Simulation summary

compound  space group  functional  result
L12 Mn3Ir  Pm-3m  r2SCAN  unit cell volume (Z = 1) 55.60 Å³; volume per atom 13.90 Å³
H2La2STe  #164  PET-OMat-S (machine-learned potential)  unit cell volume 122.1 Å³; number of atoms in the cell 6
Sc2Te3  #109  SevenNet-0 (machine-learned potential)  unit cell volume (Z = 4) 904.5 Å³
ClCs2I3Mg  #71  r2SCAN  unit cell volume 587.0 Å³; number of atoms in the cell 14; volume per atom 41.93 Å³